DFT results

Within r2SCAN+rVV10 with HSE06 band edges, a Li-on-Cd substitution (Li_Cd) in zincblende CdSe (at the chemical potential limit most favorable to the defect) is found to have an E_f(q = +1, EF = E_VBM) of 1.26 eV, an E_f(q = 0, EF = E_VBM) of 1.07 eV and an E_f(q = -1, EF = E_VBM) of 1.16 eV. A P-on-S substitution (P_S) in molybdenite (MoS2) (space group P63/mmc, no. 194) (at the chemical potential limit most favorable to the defect) was studied in r2SCAN+rVV10 with HSE06 band edges, where its E_f(q = 0, EF = E_VBM) equals 1.30 eV and its E_f(q = -1, EF = E_VBM) equals 1.39 eV. An Al-on-Si substitution (Al_Si) in tetragonal ZnBeSi2P4 (space group I-4, no. 82) (2b position, fractional coordinates 0, 0, 0.5, optimal growth conditions for forming the defect) was studied in r2SCAN with HSE06 band edges, where its E_f(q = 0, EF = E_VBM) equals 1.10 eV and its E_f(q = -1, EF = E_VBM) equals 1.17 eV. Within r2SCAN+rVV10 with HSE06 band edges, a Mg-on-Al substitution (Mg_Al) in tetragonal AlIn3Sb4 (space group I-42m, no. 121) (at the chemical potential limit most favorable to the defect) is found to have an E_f(q = 0, EF = E_VBM) of 0.70 eV and an E_f(q = -1, EF = E_VBM) of 0.72 eV. Within r2SCAN+rVV10 with HSE06 band edges, a Pm-on-Zr substitution (Pm_Zr) in tetragonal ZrOTe (space group P4/nmm, no. 129) (at the chemical potential limit most favorable to the defect) is found to have an E_f(q = 0, EF = E_VBM) of 1.00 eV and an E_f(q = -1, EF = E_VBM) of 1.02 eV. Ge on As's site in SiAs4Se8 (space group F-43m) (in the growth that favours it most) was studied in r2SCAN+rVV10 with HSE06 band edges, where its E_f(q = -1, EF = E_VBM) equals 0.90 eV. A F-on-O substitution (F_O) in tetragonal Sn3O4 (space group P42/mbc, no. 135) (8g (0.33, 0.83, 0.25), in the defect's most favourable growth limit) was studied in r2SCAN with HSE06 band edges, where its E_f(q = +1, EF = E_VBM) equals -0.55 eV and its E_f(q = -1, EF = E_VBM) equals 2.80 eV. F on O's site in Sr4CaO5 (space group I4/m) (site 2b at 0 0 0.5, in the growth that favours it most) was studied in r2SCAN with HSE06 band edges (remark: further charges may be stable), where its E_f(q = +1, EF = E_VBM) equals -3.62 eV and its E_f(q = 0, EF = E_VBM) equals 1.25 eV. Within r2SCAN+rVV10 with HSE06 band edges, an Al-on-Zn substitution (Al_Zn) in rhombohedral ZnCd4Te5 (space group R3m, no. 160) (at the chemical potential limit most favorable to the defect) is found to have an E_f(q = +1, EF = E_VBM) of -0.81 eV, an E_f(q = 0, EF = E_VBM) of 0.75 eV and an E_f(q = -1, EF = E_VBM) of 3.00 eV. Within r2SCAN+rVV10 with HSE06 band edges, interstitial Ga in chalcopyrite AgGaSe2 (space group I-42d) (in the growth that favours it most) (remark: further charges may be stable) is found to have an E_f(q = +1, EF = E_VBM) of 1.66 eV and an E_f(q = 0, EF = E_VBM) of 3.08 eV. Within r2SCAN with HSE06 band edges, a Li-on-Mg substitution (Li_Mg) in antifluorite SnMg2 (space group Fm-3m, no. 225) (at the chemical potential limit most favorable to the defect) is found to have an E_f(q = 0, EF = E_VBM) of 0.11 eV and an E_f(q = -1, EF = E_VBM) of 0.12 eV. A Te antisite on the Bi site (Te_Bi) in monoclinic Bi3LaTe6 (space group P21/m, no. 11) (Wyckoff 2e, fractional coordinates (0.96, 0.25, 0.7), defect formation energy minimized over allowed chemical potentials) was studied in r2SCAN+rVV10 with HSE06 band edges, where its E_f(q = +1, EF = E_VBM) equals 1.08 eV, its E_f(q = 0, EF = E_VBM) equals 1.67 eV and its E_f(q = -1, EF = E_VBM) equals 2.28 eV. Within r2SCAN with HSE06 band edges, a Mn-on-Zn substitution (Mn_Zn) in double perovskite MoZnSr2O6 (space group I4/m, no. 87) (at the chemical potential limit most favorable to the defect) is found to have an E_f(q = +5, EF = E_VBM) of -8.46 eV, an E_f(q = +4, EF = E_VBM) of -7.76 eV, an E_f(q = +3, EF = E_VBM) of -6.90 eV, an E_f(q = +2, EF = E_VBM) of -5.88 eV and an E_f(q = +1, EF = E_VBM) of -3.01 eV. A La-on-Ca substitution (La_Ca) in cubic perovskite CaCsF3 (at the chemical potential limit most favorable to the defect) was studied in r2SCAN with HSE06 band edges (remark: further charges may be stable), where its E_f(q = +1, EF = E_VBM) equals -6.62 eV. Within r2SCAN with HSE06 band edges, interstitial H (H_i) in monoclinic TaInSr2O6 (space group C2/m, no. 12) (at the chemical potential limit most favorable to the defect) (remark: further charges may be stable) is found to have an E_f(q = +1, EF = E_VBM) of -1.85 eV and an E_f(q = -1, EF = E_VBM) of 6.49 eV. Within r2SCAN+rVV10 with HSE06 band edges, interstitial Ga (Ga_i) in wurtzite GaSb (space group P63mc, no. 186) (at the chemical potential limit most favorable to the defect) (remark: further charges may be stable) is found to have an E_f(q = +1, EF = E_VBM) of 1.16 eV and an E_f(q = 0, EF = E_VBM) of 1.89 eV. A vacant S site (Va_S) in hexagonal MoSeS (space group P-6m2, no. 187) (at the chemical potential limit most favorable to the defect) was studied in r2SCAN+rVV10 with HSE06 band edges, where its E_f(q = 0, EF = E_VBM) equals 1.90 eV, its E_f(q = -1, EF = E_VBM) equals 2.67 eV and its E_f(q = -2, EF = E_VBM) equals 4.06 eV. Pm on Sr's site in Sr2SnS4 (space group Ama2) (site 4a at 0 0 0, in the growth that favours it most) was studied in r2SCAN+rVV10 with HSE06 band edges, where its E_f(q = +1, EF = E_VBM) equals -1.50 eV and its E_f(q = -1, EF = E_VBM) equals 3.77 eV. Within r2SCAN+rVV10 with HSE06 band edges, a vacant Se site (Va_Se) in triclinic Tl2GeSe3 (space group P-1, no. 2) (2i site at (0.24, 0.78, 0.08), under the growth conditions most favorable for the defect) (remark: further charges may be stable; From another starting structure this defect rearranged the whole cell, so a lower form exists, its energies are upper limits, and its levels may be wrong) is found to have an E_f(q = +2, EF = E_VBM) of 0.69 eV, an E_f(q = +1, EF = E_VBM) of 0.75 eV and an E_f(q = 0, EF = E_VBM) of 0.78 eV. Within r2SCAN with HSE06 band edges, a K antisite on the Na site (K_Na) in orthorhombic YNa2KSi6O15 (space group Imma, no. 74) (at the chemical potential limit most favorable to the defect) is found to have an E_f(q = 0, EF = E_VBM) of 0.36 eV. Interstitial O in scheelite-type BaWO4 (space group I41/a) (in the growth that favours it most) was studied in r2SCAN with HSE06 band edges, where its E_f(q = +3, EF = E_VBM) equals -0.12 eV, its E_f(q = +1, EF = E_VBM) equals 1.29 eV, its E_f(q = 0, EF = E_VBM) equals 2.19 eV, its E_f(q = -1, EF = E_VBM) equals 5.20 eV and its E_f(q = -2, EF = E_VBM) equals 8.54 eV. Within r2SCAN with HSE06 band edges, interstitial O (O_i) in rhombohedral SrBaO2 (space group R-3m, no. 166) (at the chemical potential limit most favorable to the defect) is found to have an E_f(q = +2, EF = E_VBM) of 1.58 eV, an E_f(q = +1, EF = E_VBM) of 1.27 eV, an E_f(q = 0, EF = E_VBM) of 1.16 eV, an E_f(q = -1, EF = E_VBM) of 4.19 eV and an E_f(q = -2, EF = E_VBM) of 6.35 eV. Within r2SCAN with HSE06 band edges, a vacant Ga site (Va_Ga) in tetragonal GaHg2AgS4 (space group I-42m, no. 121) (at the chemical potential limit most favorable to the defect) (remark: further charges may be stable) is found to have an E_f(q = -3, EF = E_VBM) of 4.92 eV. A F-on-O substitution (F_O) in monoclinic ScYO2Se (space group P21/m, no. 11) (Wyckoff 2e, fractional coordinates (0.97, 0.25, 0.1), defect formation energy minimized over allowed chemical potentials) was studied in r2SCAN with HSE06 band edges (remark: further charges may be stable), where its E_f(q = +1, EF = E_VBM) equals -2.07 eV and its E_f(q = 0, EF = E_VBM) equals 0.81 eV. Within r2SCAN with HSE06 band edges, a Cl-on-O substitution (Cl_O) in tetragonal SnGeO4 (space group I41md, no. 109) (8b position, fractional coordinates 0, 0.19, 0.73, optimal growth conditions for forming the defect) (remark: further charges may be stable) is found to have an E_f(q = 0, EF = E_VBM) of 3.00 eV. A B-on-Si substitution (B_Si) in cubic RuFeTiSi (space group F-43m, no. 216) (at the chemical potential limit most favorable to the defect) was studied in r2SCAN with HSE06 band edges, where its E_f(q = 0, EF = E_VBM) equals 2.94 eV and its E_f(q = -1, EF = E_VBM) equals 2.95 eV. Within r2SCAN with HSE06 band edges, interstitial Na (Na_i) in orthorhombic CuNa2H3 (space group Cmce, no. 64) (assuming phase equilibrium with the bulk decomposition products) is found to have an E_f(q = +1, EF = E_VBM) of -0.36 eV. Within r2SCAN with HSE06 band edges, a Cl-on-O substitution (Cl_O) in cubic HfOS (space group P213, no. 198) (at the chemical potential limit most favorable to the defect) is found to have an E_f(q = +1, EF = E_VBM) of -0.51 eV and an E_f(q = 0, EF = E_VBM) of 3.22 eV. Si on Ga's site in CdGaSbS (space group R3m) (in the growth that favours it most) was studied in r2SCAN+rVV10 with HSE06 band edges, where its E_f(q = +1, EF = E_VBM) equals 0.04 eV and its E_f(q = 0, EF = E_VBM) equals 0.93 eV. An Al-on-Zn substitution (Al_Zn) in orthorhombic ZnSr2O3 (space group Pnma, no. 62) (at the chemical potential limit most favorable to the defect) was studied in r2SCAN with HSE06 band edges, where its E_f(q = +1, EF = E_VBM) equals -2.27 eV and its E_f(q = 0, EF = E_VBM) equals 2.00 eV. Within r2SCAN+rVV10 with HSE06 band edges, F on I's site in PtI3 (space group C2/c) (site 8f at 0.13 0.43 0.14, in equilibrium with the phases into which the crystal would decompose) is found to have an E_f(q = 0, EF = E_VBM) of 0.31 eV, an E_f(q = -1, EF = E_VBM) of 1.91 eV and an E_f(q = -2, EF = E_VBM) of 2.88 eV. Interstitial C (C_i) in tetragonal Al2CS (space group I-42d, no. 122) (at the chemical potential limit most favorable to the defect) was studied in r2SCAN with HSE06 band edges (remark: further charges may be stable), where its E_f(q = +4, EF = E_VBM) equals 1.16 eV, its E_f(q = +2, EF = E_VBM) equals 0.22 eV and its E_f(q = +1, EF = E_VBM) equals 1.56 eV.